## trigonal Mo2WS5Te in P3m1
r²SCAN+D3(BJ) results
conventional cell volume: 170.4 Å³
number of formula units Z: 1

## monoclinic Sc5Y3O4 in C2
SevenNet-0 (machine-learned potential) results
conventional cell volume (24 atoms): 426.2 Å³

## rhombohedral InYTe2 in R-3m
HSE06 results
conventional cell volume (hexagonal axes): 410.0 Å³
number of atoms in the cell: 12
volume per atom: 34.17 Å³

## trigonal W2SSe3 in P-3m1
r²SCAN+D3(BJ) results
conventional cell volume (12 atoms): 238.2 Å³

## trigonal lead bromide in P3m1
rVV10 results
conventional cell volume (Z = 3): 319.2 Å³

## rock-salt scandium antimonide
r2SCAN results
conventional cell volume (8 atoms): 203.5 Å³

## orthorhombic Ga2Fe4Gd in Pnnm
PBE+U results
conventional cell volume (14 atoms): 212.2 Å³
volume per atom: 15.16 Å³

## rhombohedral TaInFe2O6 in R3
PET-OMat-S (machine-learned potential) results
conventional cell volume (hexagonal axes): 360.2 Å³
number of formula units Z: 3
volume per atom: 12.01 Å³